Computed values

r2SCAN+SOC gives C₁₅H₁₂O₂S (space group #2) a valence spin splitting of 0.00 meV, a valence spin splitting coefficient α of 0.00 eV Å, a conduction spin splitting of 0.00 meV and a conduction spin splitting coefficient α of 0.00 eV Å.

r2SCAN+SOC predicts that vacancy-ordered double perovskite (NH₄)₂TeBr₆ has a valence spin splitting of 0.00 meV, a valence spin splitting coefficient α of 0.00 eV Å, a conduction spin splitting of 0.00 meV and a conduction spin splitting coefficient α of 0.00 eV Å.

r2SCAN+SOC gives Cu₂AlBS₄ (space group #82) a valence spin splitting of 2 meV, a valence spin splitting coefficient α of 0.07 eV Å and a conduction spin splitting of 0.00 meV.

r2SCAN+SOC gives C₁₂H₁₁ClN₄O (space group #2) a valence spin splitting of 0.00 meV, a valence spin splitting coefficient α of 0.00 eV Å, a conduction spin splitting of 0.00 meV and a conduction spin splitting coefficient α of 0.00 eV Å.

r2SCAN+SOC gives C₄H₁₆N₁₀O₆S (space group #2) a valence spin splitting of 0.00 meV, a valence spin splitting coefficient α of 0.00 eV Å, a conduction spin splitting of 0.00 meV and a conduction spin splitting coefficient α of 0.00 eV Å.

r2SCAN+SOC gives K₃IrF₆ (space group #14) a valence spin splitting of 0.00 meV, a valence spin splitting coefficient α of 0.00 eV Å, a conduction spin splitting of 0.00 meV and a conduction spin splitting coefficient α of 0.00 eV Å.

r2SCAN+SOC predicts that Au2GaAlSe4 (space group I-4) has a valence spin splitting of 0.00 meV, a valence spin splitting coefficient α of 0.06 eV Å, a conduction spin splitting of 5 meV and a conduction spin splitting coefficient α of 0.62 eV Å.

r2SCAN+SOC predicts that C₆H₆N₂O₈U (space group #7) has a valence spin splitting of 3 meV, a valence spin splitting coefficient α of 0.07 eV Å, a conduction spin splitting of 14 meV and a conduction spin splitting coefficient α of 0.08 eV Å.

r2SCAN+SOC predicts that Na₃NiCo₃O₈ (space group #166) has a valence spin splitting of 0.00 meV, a valence spin splitting coefficient α of 0.00 eV Å, a conduction spin splitting of 0.00 meV and a conduction spin splitting coefficient α of 0.00 eV Å.

r2SCAN+SOC predicts that gamma-Li₂BeSiO₄ has a valence spin splitting of 0.00 meV and a conduction spin splitting of 0.00 meV.

r2SCAN+SOC predicts that (H₃O)SO₃F (space group #62) has a valence spin splitting of 0.00 meV, a valence spin splitting coefficient α of 0.00 eV Å, a conduction spin splitting of 0.00 meV and a conduction spin splitting coefficient α of 0.00 eV Å.

r2SCAN+SOC predicts that C14H6Cl2F4N6 (space group P21/c) has a valence spin splitting of 0.00 meV, a valence spin splitting coefficient α of 0.00 eV Å, a conduction spin splitting of 0.00 meV and a conduction spin splitting coefficient α of 0.00 eV Å.